Q: What does r²SCAN+D4 give for GeSi2As3 [C2/m]?
A: The unit cell volume (Z = 4) is 559.7 Å³ and the volume per atom is 23.32 Å³.

Task: estimate the optB86b-vdW result for half-Heusler ScPdSb [F-43m, #216].
Answer: unit cell volume (Z = 4) 253.8 Å³

Task: estimate the hybrid DFT (HSE06) result for BePbSb2 [I-42d].
Answer: unit cell volume 463.5 Å³ and number of atoms in the cell 16

Task: estimate the DFT (PBEsol) result for Ti5In4 [I4/mmm, #139].
Answer: unit cell volume 333.3 Å³ and number of atoms in the cell 18

Task: estimate the BEEF-vdW result for Ga3BN2P2 [P-4m2, #115].
Answer: unit cell volume (8 atoms) 111.0 Å³

Task: estimate the DFT (PBEsol) result for TaAs [I41md].
Answer: unit cell volume (8 atoms) 136.8 Å³

Q: What does DFT (r2SCAN) give for Cd2PbP2 [P-3m1, #164]?
A: The unit cell volume (Z = 1) is 118.1 Å³ and the volume per atom is 23.63 Å³.

Task: estimate the rev-vdW-DF2 result for tetragonal ADA (NH6AsO4).
Answer: unit cell volume 453.6 Å³ and number of atoms in the cell 48

Task: estimate the hybrid DFT (HSE06) result for Al3InPAs3 [Cm].
Answer: unit cell volume (16 atoms) 299.5 Å³ and volume per atom 18.72 Å³

Q: What does SevenNet-0 (machine-learned potential) give for Ti2Ru3Sb2 [R3m, #160]?
A: The unit cell volume (hexagonal axes) is 363.5 Å³ and the number of formula units Z is 3.

Task: estimate the DFT (r2SCAN) result for HfSn3S7Se [R3m, #160].
Answer: unit cell volume (hexagonal axes, Z = 3) 865.3 Å³

Q: What does hybrid DFT (HSE06) give for shcherbinaite (V2O5) (remark: doubtful: it relaxed to a cell whose proportions differ from the given one's by over 8%)?
A: The unit cell volume is 189.5 Å³ and the number of formula units Z is 2.

Task: estimate the optB88-vdW result for YLaPdCu [F-43m, #216].
Answer: unit cell volume (16 atoms) 367.5 Å³

Task: estimate the DFT (r2SCAN) result for delafossite InCuO2.
Answer: unit cell volume (hexagonal axes, Z = 3) 165.1 Å³

Task: estimate the DFT (r2SCAN) result for FeCuS [P4/nmm, #129].
Answer: unit cell volume 77.92 Å³ and number of formula units Z 2

Q: What does PET-OMat-S (machine-learned potential) give for HfZrTi2O8 [Pmmm, #47]?
A: The unit cell volume is 142.2 Å³ and the number of atoms in the cell is 12.

Q: What does DFT (PBEsol) give for SrFe2TiO6 [R32, #155] (remark: not the ground state)?
A: The unit cell volume (hexagonal axes) is 311.7 Å³ and the number of formula units Z is 3.

Q: What does vdW-DF-cx give for WN [Pnma]?
A: The unit cell volume is 80.98 Å³ and the number of formula units Z is 4.

Q: What does DFT (r2SCAN) give for CaPt3S4 [Pm-3n, #223]?
A: The unit cell volume (16 atoms) is 292.8 Å³.

Q: What does r²SCAN+rVV10+SOC give for Ag2InAu [P4/mmm, #123]?
A: The unit cell volume (Z = 1) is 71.82 Å³.

Q: What does DFT (PBEsol) give for Th3N4 [R-3m, #166]?
A: The unit cell volume (hexagonal axes, Z = 3) is 346.2 Å³ and the volume per atom is 16.49 Å³.

Q: What does r²SCAN+rVV10 give for Tb3Si2S8I [C2/c, #15]?
A: The unit cell volume is 1248 Å³ and the number of atoms in the cell is 56.

Q: What does DFT (r2SCAN) give for Pt2HfGa [Fm-3m, #225]?
A: The unit cell volume (16 atoms) is 265.3 Å³.

Q: What does hybrid DFT (HSE06) give for SrBiO3 [C2/m, #12]?
A: The unit cell volume is 310.8 Å³ and the number of atoms in the cell is 20.

Task: estimate the r²SCAN+rVV10 result for Sc2SnTe5 [C2/m, #12].
Answer: unit cell volume (Z = 2) 504.2 Å³ and volume per atom 31.51 Å³

Task: estimate the r²SCAN+D3(BJ) result for MgAlBF8 [Cm, #8].
Answer: unit cell volume (Z = 2) 275.7 Å³

Q: What does HSE06+D3 give for ScSn2SbS6 [P21]?
A: The unit cell volume (40 atoms) is 888.0 Å³.

Q: What does DFT (r2SCAN) give for Ta3SnC2 [P63/mmc, #194]?
A: The unit cell volume is 168.2 Å³, the number of formula units Z is 2 and the volume per atom is 14.02 Å³.

Q: What does SevenNet-l3i5 (machine-learned potential) give for SnGe3 [R3m, #160]?
A: The unit cell volume (hexagonal axes) is 316.0 Å³ and the number of formula units Z is 3.

Task: estimate the hybrid DFT (HSE06) result for CsI [Cmcm, #63].
Answer: unit cell volume (Z = 4) 433.8 Å³

Q: What does DFT (LDA) give for Cu3As [Pm-3m, #221]?
A: The unit cell volume (Z = 1) is 89.97 Å³.

Task: estimate the DFT (PBE) result for Cs3KRb2Cl3Br3 [Cmm2].
Answer: unit cell volume (24 atoms) 875.7 Å³ and volume per atom 36.49 Å³